DFT-r2SCAN gives NiPtAu (space group I4mm) a volume-normalised absorption cross-section of a small spherical particle in water over 400–700 nm of 15 μm²/μm³ and a volume-normalised absorption cross-section of a small spherical particle in water over 700–1350 nm of 3.1 μm²/μm³.
DFT-r2SCAN predicts that tetragonal AlGa4Sc5 (space group P4/mmm) has a volume-normalised absorption cross-section of a small spherical particle in water over 400–700 nm of 13 μm²/μm³ and a volume-normalised absorption cross-section of a small spherical particle in water over 700–1350 nm of 3.2 μm²/μm³.
DFT-r2SCAN gives PdCu2Zn5 (space group I4/mmm) a volume-normalised absorption cross-section of a small spherical particle in water over 400–700 nm of 23 μm²/μm³ and a volume-normalised absorption cross-section of a small spherical particle in water over 700–1350 nm of 1.5 μm²/μm³.
DFT-r2SCAN gives Hf2Ni2Sb (space group P4/mbm) a volume-normalised absorption cross-section of a small spherical particle in water over 400–700 nm of 14 μm²/μm³ and a volume-normalised absorption cross-section of a small spherical particle in water over 700–1350 nm of 3.8 μm²/μm³.
DFT-r2SCAN predicts that HfZn3 (space group R-3m) has a volume-normalised absorption cross-section of a small spherical particle in water over 400–700 nm of 18 μm²/μm³ and a volume-normalised absorption cross-section of a small spherical particle in water over 700–1350 nm of 5.0 μm²/μm³.
DFT-r2SCAN gives orthorhombic MoW14Ta (space group Cmmm) a volume-normalised absorption cross-section of a small spherical particle in water over 400–700 nm of 11 μm²/μm³ and a volume-normalised absorption cross-section of a small spherical particle in water over 700–1350 nm of 4.9 μm²/μm³.
DFT-r2SCAN gives hexagonal Zn3Ag2Gd (space group P6/mmm) a volume-normalised absorption cross-section of a small spherical particle in water over 400–700 nm of 25 μm²/μm³ and a volume-normalised absorption cross-section of a small spherical particle in water over 700–1350 nm of 4.7 μm²/μm³.
DFT-r2SCAN predicts that tetragonal Pt2MgSc3 (space group P4/mmm) has a volume-normalised absorption cross-section of a small spherical particle in water over 400–700 nm of 28 μm²/μm³ and a volume-normalised absorption cross-section of a small spherical particle in water over 700–1350 nm of 6.7 μm²/μm³.
DFT-r2SCAN gives SrNiRh2Ga4 (space group R-3m) a volume-normalised absorption cross-section of a small spherical particle in water over 400–700 nm of 25 μm²/μm³ and a volume-normalised absorption cross-section of a small spherical particle in water over 700–1350 nm of 5.2 μm²/μm³.
DFT-r2SCAN gives La2HfIr4Ge3 (space group P-4m2) a volume-normalised absorption cross-section of a small spherical particle in water over 400–700 nm of 11 μm²/μm³ and a volume-normalised absorption cross-section of a small spherical particle in water over 700–1350 nm of 6.1 μm²/μm³.
DFT-r2SCAN gives La2AgGa3 (space group P3m1) a volume-normalised absorption cross-section of a small spherical particle in water over 400–700 nm of 16 μm²/μm³ and a volume-normalised absorption cross-section of a small spherical particle in water over 700–1350 nm of 3.8 μm²/μm³.
DFT-r2SCAN predicts that La2AlSi2 (space group Pbam) has a volume-normalised absorption cross-section of a small spherical particle in water over 400–700 nm of 14 μm²/μm³ and a volume-normalised absorption cross-section of a small spherical particle in water over 700–1350 nm of 4.6 μm²/μm³.
DFT-r2SCAN predicts that orthorhombic Sn2AgPtSr2 (space group Pmc21) has a volume-normalised absorption cross-section of a small spherical particle in water over 400–700 nm of 21 μm²/μm³ and a volume-normalised absorption cross-section of a small spherical particle in water over 700–1350 nm of 8.4 μm²/μm³.
DFT-r2SCAN gives orthorhombic In5ZnY6 (space group Cmmm) a volume-normalised absorption cross-section of a small spherical particle in water over 400–700 nm of 14 μm²/μm³ and a volume-normalised absorption cross-section of a small spherical particle in water over 700–1350 nm of 3.3 μm²/μm³.
DFT-r2SCAN predicts that rhombohedral Hf2CTe (space group R3m) has a volume-normalised absorption cross-section of a small spherical particle in water over 400–700 nm of 14 μm²/μm³ and a volume-normalised absorption cross-section of a small spherical particle in water over 700–1350 nm of 5.6 μm²/μm³.
DFT-r2SCAN predicts that tetragonal AlPd12Sc3 (space group P4/mmm) has a volume-normalised absorption cross-section of a small spherical particle in water over 400–700 nm of 9.8 μm²/μm³ and a volume-normalised absorption cross-section of a small spherical particle in water over 700–1350 nm of 5.8 μm²/μm³.
DFT-r2SCAN gives cubic SnInRu2 (space group Fm-3m) a volume-normalised absorption cross-section of a small spherical particle in water over 400–700 nm of 15 μm²/μm³ and a volume-normalised absorption cross-section of a small spherical particle in water over 700–1350 nm of 9.8 μm²/μm³.
DFT-r2SCAN gives orthorhombic Al3Cu2Hf3 (space group Cmcm) a volume-normalised absorption cross-section of a small spherical particle in water over 400–700 nm of 20 μm²/μm³ and a volume-normalised absorption cross-section of a small spherical particle in water over 700–1350 nm of 6.0 μm²/μm³.
DFT-r2SCAN gives HgCd5O6 (space group C2/m) a volume-normalised absorption cross-section of a small spherical particle in water over 400–700 nm of 7.4 μm²/μm³ and a volume-normalised absorption cross-section of a small spherical particle in water over 700–1350 nm of 0.88 μm²/μm³.
DFT-r2SCAN gives Nb2BSb (space group P63/mmc) a volume-normalised absorption cross-section of a small spherical particle in water over 400–700 nm of 14 μm²/μm³ and a volume-normalised absorption cross-section of a small spherical particle in water over 700–1350 nm of 4.4 μm²/μm³.
DFT-r2SCAN predicts that cubic Zn2Fe6B (space group Fm-3m) has a volume-normalised absorption cross-section of a small spherical particle in water over 400–700 nm of 17 μm²/μm³ and a volume-normalised absorption cross-section of a small spherical particle in water over 700–1350 nm of 4.8 μm²/μm³.
r2SCAN+rVV10 gives trigonal Au2EuSrSb2 (space group P-3m1) a volume-normalised absorption cross-section of a small spherical particle in water over 400–700 nm of 13 μm²/μm³ and a volume-normalised absorption cross-section of a small spherical particle in water over 700–1350 nm of 3.1 μm²/μm³.
DFT-r2SCAN gives tetragonal HgPd3Hf2 (space group P4mm) a volume-normalised absorption cross-section of a small spherical particle in water over 400–700 nm of 10 μm²/μm³ and a volume-normalised absorption cross-section of a small spherical particle in water over 700–1350 nm of 6.5 μm²/μm³.
DFT-r2SCAN gives ZrRu4Zn2Ge (space group P4/mmm) a volume-normalised absorption cross-section of a small spherical particle in water over 400–700 nm of 12 μm²/μm³ and a volume-normalised absorption cross-section of a small spherical particle in water over 700–1350 nm of 7.0 μm²/μm³.
DFT-r2SCAN predicts that orthorhombic Al4La (space group Imma) has a volume-normalised absorption cross-section of a small spherical particle in water over 400–700 nm of 9.6 μm²/μm³ and a volume-normalised absorption cross-section of a small spherical particle in water over 700–1350 nm of 3.0 μm²/μm³.
DFT-r2SCAN gives tetragonal Al5Rh4Mn (space group P4/mmm) a volume-normalised absorption cross-section of a small spherical particle in water over 400–700 nm of 18 μm²/μm³ and a volume-normalised absorption cross-section of a small spherical particle in water over 700–1350 nm of 6.1 μm²/μm³.
DFT-r2SCAN gives hexagonal Sn2CoSc6 (space group P-62m) a volume-normalised absorption cross-section of a small spherical particle in water over 400–700 nm of 16 μm²/μm³ and a volume-normalised absorption cross-section of a small spherical particle in water over 700–1350 nm of 6.6 μm²/μm³.
DFT-r2SCAN gives AcAu3Si (space group I4mm) a volume-normalised absorption cross-section of a small spherical particle in water over 400–700 nm of 28 μm²/μm³ and a volume-normalised absorption cross-section of a small spherical particle in water over 700–1350 nm of 3.5 μm²/μm³.
DFT-r2SCAN predicts that tetragonal InMnY2C (space group P4/mmm) has a volume-normalised absorption cross-section of a small spherical particle in water over 400–700 nm of 16 μm²/μm³ and a volume-normalised absorption cross-section of a small spherical particle in water over 700–1350 nm of 5.6 μm²/μm³.
DFT-r2SCAN predicts that orthorhombic Mo11W (space group Immm) has a volume-normalised absorption cross-section of a small spherical particle in water over 400–700 nm of 8.9 μm²/μm³ and a volume-normalised absorption cross-section of a small spherical particle in water over 700–1350 nm of 4.7 μm²/μm³.
DFT-r2SCAN gives YScAg2Sn2 (space group P3m1) a volume-normalised absorption cross-section of a small spherical particle in water over 400–700 nm of 13 μm²/μm³ and a volume-normalised absorption cross-section of a small spherical particle in water over 700–1350 nm of 2.8 μm²/μm³.
DFT-r2SCAN predicts that orthorhombic Rh5Ba2B4 (space group Fmmm) has a volume-normalised absorption cross-section of a small spherical particle in water over 400–700 nm of 17 μm²/μm³ and a volume-normalised absorption cross-section of a small spherical particle in water over 700–1350 nm of 5.6 μm²/μm³.